{"formula": "V14WRu", "sg": "Cmmm", "xc": "r2SCAN", "energy above hull [meV/atom]": 12, "cohesive energy [eV/atom]": 5.08, "states at Fermi level [per eV per atom]": 1.23, "unenhanced Sommerfeld coefficient [mJ/(mol K²)]": 46.4, "density [g/cm³]": 7.73, "formation energy with spin-orbit coupling [eV/atom]": -0.100}